First-principles data

PdPt3Rh2 (P4/mmm) by r2SCAN meta-GGA -> shortest Rh–Pt distance 2.73 Å, d_NN(Pd–Pd) 2.74 Å
Ba2As2O7 (barium pyroarsenate) (P-1) by r2SCAN meta-GGA -> shortest As–O distance 1.66 Å, shortest Ba–O distance 2.64 Å
AuPd8Si2 (P1) by r2SCAN meta-GGA -> shortest Pd–Si distance 2.32 Å, shortest Pd–Au distance 2.64 Å
Ba4N5Np (I4) by r2SCAN meta-GGA -> shortest Np–N distance 2.06 Å, shortest Ba–N distance 2.72 Å
C22H8F8I4 (P-1) by r2SCAN+rVV10 -> shortest C–H distance 1.08 Å, shortest C–F distance 1.33 Å, d_NN(C–C) 1.37 Å, shortest C–I distance 2.07 Å
Cl4CsNbO (C2) by r2SCAN+rVV10 -> shortest Nb–O distance 1.75 Å, shortest Nb–Cl distance 2.38 Å, shortest Cs–Cl distance 3.40 Å
La3PS6 (Cmc21) by r2SCAN+rVV10 -> shortest P–S distance 2.14 Å, shortest La–S distance 2.79 Å
Cu3V(PO4)4 (Pm) by r2SCAN meta-GGA -> shortest P–O distance 1.48 Å, shortest V–O distance 1.77 Å, shortest Cu–O distance 1.86 Å
AgZnIn2 (Amm2) by r2SCAN meta-GGA -> shortest Ag–Zn distance 2.68 Å, shortest Zn–In distance 2.76 Å, shortest Ag–In distance 2.81 Å
A15 Mo3Os (Pm-3n) by r2SCAN meta-GGA -> d_NN(Mo–Mo) 2.48 Å, shortest Mo–Os distance 2.78 Å
Cr3Li4O8V (P2/m) by r2SCAN+U -> shortest Cr–O distance 1.99 Å, shortest V–O distance 2.01 Å, shortest Li–O distance 2.10 Å
HgNa2Pb (F-43m) by r2SCAN meta-GGA -> shortest Na–Hg distance 3.19 Å, d_NN(Na–Na) 3.19 Å, shortest Na–Pb distance 3.19 Å
C11H11CdNO5 (P-1) by r2SCAN+rVV10 -> shortest H–C distance 1.08 Å, shortest C–O distance 1.25 Å, shortest N–C distance 1.33 Å, d_NN(C–C) 1.39 Å, shortest Cd–O distance 2.29 Å
Bi2Pd7Se2 (C2/m) by r2SCAN meta-GGA -> shortest Pd–Se distance 2.42 Å, shortest Pd–Bi distance 2.73 Å
AgSn3Sr (Cmcm) by r2SCAN meta-GGA -> shortest Ag–Sn distance 2.68 Å, shortest Sr–Sn distance 3.67 Å
B4MgTa (P6/mmm) by r2SCAN meta-GGA -> d_NN(B–B) 1.75 Å, shortest Ta–B distance 2.45 Å, shortest Mg–B distance 2.52 Å